1. orthorhombic Ca2TiSnO6 (space group Amm2): LDA+U unit-cell volume 244.7 Å³, number of formula units Z 2
2. tetragonal Cs2K2Mg4SbAs3 (space group I4mm): DFT-PBEsol volume of the conventional unit cell (24 atoms) 720.9 Å³
3. tetragonal Nb2VAu (space group P4/mmm): DFT-r2SCAN cell volume (4 atoms) 66.88 Å³
4. tetragonal Ca2Pd4AlSi3 (space group P-4m2): DFT-r2SCAN cell volume 176.9 Å³, number of atoms in the cell 10
5. monoclinic MnF3 (space group C2/c): r2SCAN+rVV10 conventional cell volume 193.6 Å³, number of formula units Z 4
6. tetragonal Ta3Nb3Co4Cu2 (space group I4/mmm): MACE-MPA-0 (machine-learned potential) volume of the conventional unit cell 347.5 Å³, number of formula units Z 2
7. tetragonal ScNiCuSi2 (space group I-4m2): DFT-r2SCAN conventional cell volume (10 atoms) 140.7 Å³, volume per atom 14.07 Å³
8. orthorhombic PbSrHfS4 (space group Cmmm): PET-OMat-S (machine-learned potential) conventional cell volume (28 atoms) 727.2 Å³
9. rhombohedral Rh4CuAl3 (space group R-3m): DFT-PBEsol cell volume (hexagonal axes, 24 atoms) 311.0 Å³
10. monoclinic Hg3Se2Br2 (space group C2/m): r2SCANh unit cell volume (Z = 8) 1689 Å³
11. orthorhombic Ta3NbPt8 (space group Immm): DFT-PBEsol unit-cell volume 382.3 Å³, number of formula units Z 2
12. SrHf2(CN2)5 (space group Pmmm): DFT-r2SCAN unit-cell volume 275.4 Å³, number of formula units Z 1, volume per atom 15.30 Å³